Calculated properties

With r²SCAN, we obtain for Ca₄LaO₁₀B₃ [Cm, monoclinic] a volume of the unit cell of 465.1 Å³, a number of atoms in the cell of 36 and a volume per atom of 12.92 Å³. With GGA-PBE, we obtain for CuAu-ordered InAgSe₂ [P4̄m2, tetragonal] a unit cell volume (4 atoms) of 116.5 Å³ and a volume per atom of 29.14 Å³. Calculations on AlCrO₂Cl₂ [Pmm2, orthorhombic] with rev-vdW-DF2 yield a conventional cell volume of 92.29 Å³ and a number of formula units Z of 1. With PET-OMat-S (machine-learned potential), we obtain for Y6InGa2P3 [C2/m] a cell volume V of 601.3 Å³ and a number of formula units Z of 2. With r²SCAN, we obtain for La3YO6 [Pm] a volume of the unit cell of 157.2 Å³ and a number of atoms in the cell of 10. With rev-vdW-DF2, we obtain for SnGeO2 [Cm] a unit cell volume (16 atoms) of 265.0 Å³ and a volume per atom of 16.56 Å³. Calculations on beta-GaSe [P63/mmc] with PBE+D3(BJ) yield a unit cell volume of 196.3 Å³, a number of formula units Z of 4 and a volume per atom of 24.53 Å³. With r2SCAN+rVV10, we obtain for full-Heusler BiAuSr₂ a cell volume of 495.2 Å³ and a number of atoms in the cell of 16.